[HSE06] LiAu₇ (No. 139): lowest ω_opt(Γ) (< 0 if imaginary) = 48.70 cm-1
[r2SCAN] Sc₂S₃ (No. 12): lowest ω_opt(Γ) (< 0 if imaginary) = 83.37 cm-1